Simulation summary

crystal & symmetry & functional & unit cell volume (hexagonal axes, 30 atoms) [Å³] \\
\hline
rhombohedral AlCrIn₂O₆ & R3, #146 & SevenNet-l3i5 (machine-learned potential) & 331.6 \\